{"formula": "Y2FeSn6 intermetallic", "sg": "Cmmm", "xc": "DFT (r2SCAN)", "average Y Bader charge [e]": 1.56, "average Fe Bader charge [e]": -0.09, "average Sn Bader charge [e]": -0.51}
{"formula": "DyNi4B (dysprosium nickel boride)", "sg": "P6/mmm", "xc": "DFT (r2SCAN)", "average Dy Bader charge [e]": 1.59, "average Ni Bader charge [e]": -0.32, "average B Bader charge [e]": -0.32}
{"formula": "Ba2SrCa3Te6 (barium strontium calcium telluride)", "sg": "C2/m", "xc": "r2SCAN+rVV10", "average Ba Bader charge [e]": 1.39, "average Sr Bader charge [e]": 1.49, "average Ca Bader charge [e]": 1.49, "average Te Bader charge [e]": -1.45}
{"formula": "quadruple perovskite HoCu3Mn4O12", "xc": "r2SCAN+U", "average Ho Bader charge [e]": 2.22, "average Cu Bader charge [e]": 1.22, "average Mn Bader charge [e]": 1.98, "average O Bader charge [e]": -1.15}
{"formula": "Li3RhNp2Se6 (lithium rhodium neptunium selenide)", "sg": "C2/m", "xc": "DFT (r2SCAN)", "average Li Bader charge [e]": 0.90, "average Rh Bader charge [e]": 0.40, "average Np Bader charge [e]": 1.77, "average Se Bader charge [e]": -1.11}
{"formula": "C10H9N3O2S", "sg": "P-1", "xc": "r2SCAN+rVV10", "average C Bader charge [e]": 0.24, "average H Bader charge [e]": 0.14, "average O Bader charge [e]": -1.39, "average N Bader charge [e]": -1.36, "average S Bader charge [e]": 3.19}
{"formula": "RbGeI3", "sg": "Pm-3m", "xc": "r2SCAN+rVV10", "average Rb Bader charge [e]": 0.88, "average Ge Bader charge [e]": 0.73, "average I Bader charge [e]": -0.54}
{"formula": "Ba4AcIr3O12", "sg": "C2/m", "xc": "DFT (r2SCAN)", "average Ba Bader charge [e]": 1.62, "average Ac Bader charge [e]": 2.24, "average Ir Bader charge [e]": 1.75, "average O Bader charge [e]": -1.16}
{"formula": "Sr2Pd6BAs", "sg": "R-3m", "xc": "DFT (r2SCAN)", "average Sr Bader charge [e]": 1.41, "average Pd Bader charge [e]": -0.42, "average B Bader charge [e]": 0.15, "average As Bader charge [e]": -0.44}
{"formula": "AgAu9Sn2 intermetallic", "sg": "P-1", "xc": "DFT (r2SCAN)", "average Ag Bader charge [e]": 0.24, "average Au Bader charge [e]": -0.21, "average Sn Bader charge [e]": 0.83}
{"formula": "Cs2NaRhCl6", "sg": "Fm-3m", "xc": "r2SCAN+rVV10", "average Cs Bader charge [e]": 0.87, "average Na Bader charge [e]": 0.89, "average Rh Bader charge [e]": 1.05, "average Cl Bader charge [e]": -0.61}
{"formula": "Sr2U(SeH)Se4", "sg": "Cmc2_1", "xc": "r2SCAN+rVV10", "average Sr Bader charge [e]": 1.52, "average U Bader charge [e]": 1.97, "average H Bader charge [e]": -0.04, "average Se Bader charge [e]": -1.00}
{"formula": "chalcopyrite zinc silicon arsenide", "sg": "I-42d", "xc": "DFT (r2SCAN)", "average Zn Bader charge [e]": 0.59, "average Si Bader charge [e]": 1.32, "average As Bader charge [e]": -0.96}
{"formula": "K4RhSbCl12", "sg": "P4/mmm", "xc": "r2SCAN+rVV10", "average K Bader charge [e]": 0.88, "average Rh Bader charge [e]": 1.01, "average Sb Bader charge [e]": 2.34, "average Cl Bader charge [e]": -0.57}
{"formula": "VW4Cr intermetallic", "sg": "P4/mmm", "xc": "DFT (r2SCAN)", "average V Bader charge [e]": 0.79, "average W Bader charge [e]": -0.27, "average Cr Bader charge [e]": 0.28}
{"formula": "HoZnAsO", "sg": "P4/nmm", "xc": "DFT (r2SCAN)", "average Ho Bader charge [e]": 2.10, "average Zn Bader charge [e]": 0.51, "average As Bader charge [e]": -1.21, "average O Bader charge [e]": -1.40}